Simulation summary

We ran HSE06, with r2SCAN's spin-orbit correction on Ag2BeGeSe4 (#82) and found that its calculated band gap in the photodiode is 1.65 eV.

We ran HSE06, with r2SCAN's spin-orbit correction on Ag2InGaTe2Se2 (#5) (wavelength: 450, thickness: 2000, diameter: 20, bias: 3, gap: HSE06, bands: semilocal) and found that its calculated band gap in the photodiode is 1.01 eV.